{"formula": "Tb3ReO7", "sg": "Amm2", "xc": "r2SCAN and HSE06", "highest infrared-active longitudinal optical mode frequency [1/cm]": 814}
{"formula": "thorium germanate (ThGeO4)", "sg": "I41/amd", "xc": "r2SCAN meta-GGA", "highest infrared-active longitudinal optical mode frequency [1/cm]": 832}